The (100) surface of FeCr2Te4 [C2/m] (ending in half a plane of Fe over 2 Te) was studied in r2SCAN, where its surface energy equals 0.35 J/m2.

Within r2SCAN, the (10-1) surface of Sr3CaTa2O9 [P21/c] is found to have a surface energy of 1.15 J/m2.

Within PBEsol, TiScSi(001) surface [P4/nmm] (thickness t = 21.5 Å) is found to have a surface energy of 1.12 J/m2.

The (210) surface of Cd4TeSe3 [P-43m] was studied in r²SCAN+rVV10, where its surface energy equals 0.64 J/m2.

Mn₃N(101̄1) surface [P6₃22] was studied in r2SCAN, where its surface energy equals 1.65 J/m2.

The (101) surface of Pd4Bi3 [I4/mmm] (3.5 Å film) was studied in r2SCAN, where its surface energy equals 0.69 J/m2.

Within r2SCAN, InPt₂Sc₃(110) surface [P4/mmm] (thickness t = 9.3 Å) is found to have a surface energy of 1.14 J/m2.

AlAc₃S₆(021) surface [Cmc2₁] was studied in r²SCAN+rVV10, where its surface energy equals 0.74 J/m2.

B8 MnO(101̄2) surface was studied in r²SCAN+U, where its surface energy equals 1.15 J/m2.

W₄Y₅LaSb₂O₂₄(100) surface [P2] was studied in r2SCAN (remark: perhaps lowered by a distortion), where its surface energy equals 0.78 J/m2.

The (010) surface of Ba2Ir2BGe2 [C2/m] (6.4 Å film) was studied in HSE06 (remark: doubtful: it includes the strain energy of another functional's geometry), where its surface energy equals 1.08 J/m2.

SnGe₄Se₄Te(112̄0) surface [R3m] (thickness t = 4.0 Å) was studied in PET-MAD-S 1.6 (machine-learned potential), where its surface energy equals 0.22 J/m2.

Within r2SCAN, Ga₂Ho(101̄0) surface [P6/mmm] (Ga-terminated, with Ho beneath) is found to have a surface energy of 1.64 J/m2.

Within HSEsol, the (11-20) surface of Nb2CuCS2 [P3m1] (6.6 Å film) (remark: doubtful: it includes the strain energy of another functional's geometry) is found to have a surface energy of 1.57 J/m2.

Within r2SCAN, SnZnOs₄Ta₂(312) surface [P4/mmm] is found to have a surface energy of 2.83 J/m2.

Within r2SCAN, the (321) surface of La2InTe [Fm-3m] is found to have a surface energy of 0.47 J/m2.

Within r2SCAN, YSb₃Te₆(101̄7) surface [R3m] (remark: may be polar) is found to have a surface energy of 0.38 J/m2.

β-TaBiO₄(010) surface was studied in r2SCAN, where its surface energy equals 0.67 J/m2.

Al₃NiZr₂(011̄2) surface [R3̄m] was studied in r2SCAN, where its surface energy equals 2.02 J/m2.

UCdPb₂O₈(111) surface [Pmmm] was studied in r2SCAN, where its surface energy equals 0.81 J/m2.

The (010) surface of BaAu2GeTe4 [I222] (4.0 Å film) was studied in PBEsol, where its surface energy equals 0.22 J/m2.

Within r²SCAN+rVV10, the (001) surface of stannite CuZn2InS4 [I-42m] is found to have a surface energy of 0.89 J/m2.

NiPd(001) surface [C2/m] (thickness t = 4.3 Å) was studied in WC (remark: doubtful: it includes the strain energy of another functional's geometry), where its surface energy equals 2.22 J/m2.

Within r2SCAN, Ti₂Si(312) surface [I4/mcm] is found to have a surface energy of 2.35 J/m2.